First-principles data

Task: estimate the r2SCAN+SOC result for Mg2Hf2Ti (No. 139) (remark: doubtful: it includes the strain energy of another functional's geometry).
Answer: E_f 0.02 eV/atom

Q: What does r2SCAN+D3(BJ) give for ZnCdAl3GaO8 (No. 2)?
A: The E_f is -2.46 eV/atom.

Q: What does r2SCAN meta-GGA give for MgCd4Hg3Te8 (No. 156)?
A: The E_f is -0.48 eV/atom.

Q: What does r2SCAN meta-GGA give for CaLa2AgAl3Ge2 (No. 38)?
A: The E_f is -0.61 eV/atom.

Task: estimate the r2SCAN meta-GGA result for Ti2IrZn2 (No. 65).
Answer: E_f -0.48 eV/atom

Task: estimate the r2SCAN meta-GGA result for GeAs2O4 (No. 14).
Answer: E_f -1.24 eV/atom

Q: What does r2SCAN meta-GGA give for LiScGe (No. 189)?
A: The E_f is -0.74 eV/atom.

Q: What does r2SCAN meta-GGA give for Sr6RuIr2O12 (No. 12)?
A: The E_f is -2.24 eV/atom.